Crystal  Symmetry  Case  Functional  Remark  Result
Ba$_3$SnP$_3$ (barium tin phosphide)  P2$_1$/c, No. 14  P-site Si, 4e site at (0.34, 0.03, 0.08), most favorable growth conditions for the defect  r²SCAN+rVV10 with HSE06 band edges  further charges may be stable  formation energy (charge -1, Fermi level at VBM) 2.59 eV
hexagonal BaAl2O4  P63  N on O's site, site 6c at 0.18 0.68 0.74, in the growth that favours it most  r²SCAN with HSE06 band edges  further charges may be stable  formation energy (charge +3, Fermi level at VBM) -0.02 eV; formation energy (charge +2, Fermi level at VBM) -0.01 eV; formation energy (charge +1, Fermi level at VBM) 1.11 eV; formation energy (charge 0, Fermi level at VBM) 2.12 eV; formation energy (charge -1, Fermi level at VBM) 5.04 eV
CaB$_4$S$_7$  Pmn2$_1$, No. 31  Ca-site La, Δμ at the growth limit of lowest defect ΔH$_f$  r²SCAN with HSE06 band edges  further charges may be stable  formation energy (charge +1, Fermi level at VBM) -1.53 eV; formation energy (charge -1, Fermi level at VBM) 3.96 eV
Y$_4$Al$_2$O$_9$ (yttrium aluminum oxide)  P2$_1$/c, No. 14  Al-site Mg, 4e site at (0.09, 0.68, 0.38), most favorable growth conditions for the defect  r²SCAN with HSE06 band edges  -  formation energy (charge +1, Fermi level at VBM) 1.28 eV; formation energy (charge 0, Fermi level at VBM) 1.85 eV; formation energy (charge -1, Fermi level at VBM) 3.40 eV
LiH (lithium hydride)  Fm-3m, No. 225  Li self-interstitial, Δμ at the growth limit of lowest defect ΔH$_f$  r²SCAN with HSE06 band edges  -  formation energy (charge +1, Fermi level at VBM) -1.17 eV; formation energy (charge 0, Fermi level at VBM) 2.78 eV
Ga2GeTe  I-42d  Ge on Ga's site, in the growth that favours it most  r²SCAN+rVV10 with HSE06 band edges  -  formation energy (charge +1, Fermi level at VBM) 0.47 eV; formation energy (charge -1, Fermi level at VBM) 2.35 eV
Bi4Ti3O12  Pc  Bi on Ti's site, site 2a at 0.83 0.25 0.49, in the growth that favours it most  r²SCAN with HSE06 band edges  -  formation energy (charge +1, Fermi level at VBM) -0.40 eV; formation energy (charge 0, Fermi level at VBM) 1.49 eV; formation energy (charge -1, Fermi level at VBM) 3.12 eV
BaSr$_2$As$_2$ (barium strontium arsenide)  P-3m1, No. 164  As-site O, Δμ at the growth limit of lowest defect ΔH$_f$  r²SCAN+rVV10 with HSE06 band edges  -  formation energy (charge +1, Fermi level at VBM) 0.31 eV; formation energy (charge 0, Fermi level at VBM) 1.81 eV; formation energy (charge -1, Fermi level at VBM) 3.94 eV